First-principles data

At the r2SCAN+U level, the aluminum vanadium oxide Al3VO6 in P2/c, monoclinic shows a cell volume V of 356.8 Å³ and a number of formula units Z of 4.

At the DFT-LDA level, Cd3MgSTe3 in R3m, rhombohedral shows a cell volume V (hexagonal axes, 24 atoms) of 743.4 Å³ and a volume per atom of 30.98 Å³.